Ba<sub>2</sub>YInTe<sub>5</sub> [Cmc2<sub>1</sub>, orthorhombic] | PET-OMAD-S (machine-learned potential) | unit cell volume (36 atoms): 1262 Å³
Cr<sub>3</sub>Fe<sub>3</sub>Si<sub>2</sub>B [P-62m, hexagonal] | r²SCAN | volume of the unit cell: 99.63 Å³ | number of atoms in the cell: 9
NbW<sub>2</sub> [I4/mmm, tetragonal] | revTPSS | unit cell volume: 97.32 Å³ | number of formula units Z: 2 | volume per atom: 16.22 Å³
TiMoN2 [P-3m1] | SevenNet-0 (machine-learned potential) | unit-cell volume: 40.09 Å³ | number of formula units Z: 1
9R-barium metagermanate | r²SCAN | unit cell volume (hexagonal axes): 587.7 Å³ | number of formula units Z: 9
InGaN2 [Cm] | LDA | cell volume (24 atoms): 315.1 Å³ | volume per atom: 13.13 Å³
Lu2Sn2O7 [C2/m] | HISS | volume of the conventional unit cell (22 atoms): 337.3 Å³ | volume per atom: 15.33 Å³
Ni<sub>2</sub>CuAl [P4/mmm, tetragonal] | PET-OMAD-S (machine-learned potential) | unit-cell volume (4 atoms): 44.62 Å³
Ta<sub>2</sub>Nb<sub>2</sub>CN [P3m1, trigonal] | r²SCAN | unit cell volume (Z = 1): 82.37 Å³
Mg<sub>5</sub>CdS<sub>6</sub> [C2/m, monoclinic] | HSE06 | unit cell volume (Z = 2): 432.7 Å³
In<sub>2</sub>PAs [C2/m, monoclinic] | PBEsol | unit cell volume (8 atoms): 171.6 Å³
La<sub>2</sub>C<sub>2</sub>As<sub>4</sub>ClF [Pm, monoclinic] | PBEsol | unit cell volume (Z = 1): 233.3 Å³ | volume per atom: 23.33 Å³
KTl<sub>3</sub>I<sub>4</sub> [Cmmm, orthorhombic] | r²SCAN | conventional cell volume: 705.7 Å³ | number of atoms in the cell: 16 | volume per atom: 44.10 Å³
WCu3As4 [Cmc21] | r²SCAN+rVV10 | unit cell volume (32 atoms): 499.5 Å³
PtCrO<sub>4</sub> [Cmmm, orthorhombic] | r²SCAN+U | cell volume (Z = 2): 123.1 Å³
Ni<sub>3</sub>Au [C2/m, monoclinic] | PBEsol | unit cell volume (Z = 2): 97.29 Å³